{"formula": "Li2MgCdBiSb", "sg": "Pmm2", "xc": "r2SCAN0", "volume of the unit cell (6 atoms) [Å³]": 150.6}